{"compound": "monoclinic CoO(SO4)", "space_group": "C2/c, no. 15", "method": "r2SCAN+U", "magnetic moment [Bohr magnetons per atom]": 0.00}
{"compound": "trigonal LiSrPuCl6", "space_group": "P-31c, no. 163", "method": "r2SCAN+U", "Pu-projected spin moment magnitude from a calculation with spin-orbit coupling [μB]": 4.56, "net spin magnetisation including spin-orbit coupling [μB per formula unit]": 4.86}
{"compound": "rhombohedral RbNaSc2Cl8", "space_group": "R-3, no. 148", "method": "r2SCAN+rVV10", "ab-plane hole mass [m0]": 13, "hole eff. mass (c direction) [m0]": 3.4}
{"compound": "zinc-blende GaAs", "system": "As antisite on the Ga site (As_{Ga})", "method": "r2SCAN with HSE06 band edges", "unpaired electron count at charge +2": 0.00, "unpaired electron count at charge +1": 1, "unpaired electron count at charge 0": 0.00}
{"compound": "tetragonal Al4Si2SeS", "space_group": "I-4, no. 82", "method": "GGA-PBEsol", "static relative permittivity": 13.5}
{"compound": "orthorhombic CoNbSe4", "space_group": "Pmn21, no. 31", "method": "r2SCAN+rVV10", "layer thickness between outermost atomic planes [Å]": 3.40, "stacking period per layer in the parent crystal [Å]": 6.18, "distance of closest approach between atoms of different layers [Å]": 3.56}
{"compound": "baghdadite (Ca3ZrSi2O9)", "method": "r²SCAN", "Pugh's ductility index (B/G)": 1.97, "vl [km s⁻¹]": 7.38, "transverse speed of sound [km s⁻¹]": 4.06, "mean sound velocity vm [km s⁻¹]": 4.53, "Debye characteristic temperature [K]": 573, "minimum lattice thermal conductivity [W/m·K]": 1.6}
{"compound": "orthorhombic Ge2Se", "space_group": "Cmcm, no. 63", "method": "r2SCAN+D4", "bulk modulus B [GPa]": 35}
{"compound": "RbY2AgSe4", "space_group": "Cmcm", "method": "r2SCAN+rVV10", "energy above the hull (EAH) [meV atom⁻¹]": 19, "E_coh [eV/atom]": 4.65, "D_calc [g/cm^3]": 5.26}
{"compound": "orthorhombic SrCuScS3", "space_group": "Cmcm, no. 63", "method": "r2SCAN + spin-orbit coupling", "remark": "The undoped crystal's own electrons and holes change the coefficient by 10 μV/K or more up to 10¹⁸ per cm³ at 900 K, and the second set's often at heavier doping and lower temperature too. Those values hang on the gap, and on giving electrons and holes the same relaxation time. r2SCAN usually makes a gap too narrow", "intrinsic carrier conc. (T = 600 K) [cm^-3]": 1.1e+15, "intrinsic carrier conc. (T = 900 K) [cm^-3]": 9.9e+16}
{"compound": "rhombohedral Ca2CoIr", "space_group": "R3m, no. 160", "system": "193Ir Mössbauer resonance", "method": "r2SCAN+rVV10", "Ir IS vs. Ir metal [mm/s]": 2.46}
{"compound": "orthorhombic Ce2GaAl4Si", "space_group": "Amm2, no. 38", "method": "MS0", "formation enthalpy [eV/atom]": -0.42}